We ran Boltzmann equation in r²SCAN on Ce5Ti2O12 in C2/m and found that its coherence fraction κC/(κP + κC) at 300 K from r2SCAN BTE calculations is 11.46 % and its mean fractional phonon linewidth ⟨Γ/ω⟩ at T = 300 K from r²SCAN is 3.8 %.
When C2La2Se in C2/c is calculated with Boltzmann equation in r²SCAN, the coherence fraction κC/(κP + κC) at 300 K from r2SCAN BTE calculations is 3.03 % and the average phonon linewidth-to-frequency ratio at 300 K from the Boltzmann transport equation with r2SCAN is 2.15 %.